{"formula": "CoMnS2", "sg": "P-4m2", "xc": "r2SCAN+rVV10", "energy above hull [meV/atom]": 160, "cohesive energy [eV/atom]": 4.29, "states at Fermi level [per eV per atom]": 0.24, "unenhanced Sommerfeld coefficient [mJ/(mol K²)]": 2.24, "density [g/cm³]": 3.91}